DFT results

r2SCAN meta-GGA predicts that the rubidium manganese technetium oxide RbMnTc2O8 (P-3, No. 147) has an E_hull of 108 meV/atom, an energy of cohesion of 5.00 eV per atom, an electronic DOS g(EF) of 0.46 per eV per atom, an unrenormalised electronic heat capacity coefficient of 13.0 mJ/(mol K²) and a crystallographic density Dx of 3.75 g/cm3.